{"compound": "U2O3Cl4", "space_group": "C2/m, monoclinic", "method": "r2SCAN+rVV10", "E_form [eV per atom]": -2.7}
{"compound": "YTiCu2Pd4", "space_group": "Pmm2", "method": "WC", "remark": "doubtful: it includes the strain energy of another functional's geometry", "E_form [eV per atom]": -0.5}
{"compound": "La8Ge3SbTe4", "space_group": "R-3m, rhombohedral", "method": "r2SCAN+rVV10", "E_form [eV per atom]": -1.6}
{"compound": "Hf2Zr2CN", "space_group": "Cmmm, orthorhombic", "method": "GAM", "remark": "doubtful: it includes the strain energy of another functional's geometry", "E_form [eV per atom]": -0.5}
{"compound": "MgSe", "space_group": "Pa-3, cubic", "method": "r2SCAN+rVV10", "E_form [eV per atom]": -1.3, "observed": "MgSe (NaCl type (B1), Fm-3m): formation enthalpy -272 kJ/mol (298 K)"}
{"compound": "Ti2MnGe2", "space_group": "P4/mbm, tetragonal", "method": "r²SCAN", "E_form [eV per atom]": -0.6}
{"compound": "ZnBeTe2", "space_group": "Cm, monoclinic", "method": "r2SCAN+rVV10", "E_form [eV per atom]": -0.5}
{"compound": "Heusler Ru2TiSi", "method": "GGA-PBEsol", "E_form [eV per atom]": -0.9}
{"compound": "ZnSiP1.25As0.75", "space_group": "I-42d, tetragonal", "system": "random alloy", "method": "r²SCAN", "E_form [eV per atom]": -0.3}
{"compound": "C5H9NO2PbS", "space_group": "P21", "method": "r2SCAN+rVV10", "E_form [eV per atom]": -0.4}
{"compound": "Hf4Pt3Pd", "space_group": "Pm", "method": "HSE", "E_form [eV per atom]": -1.2}
{"compound": "Ca2Cu3InGe4", "space_group": "P-4m2, tetragonal", "method": "r²SCAN", "E_form [eV per atom]": -0.4}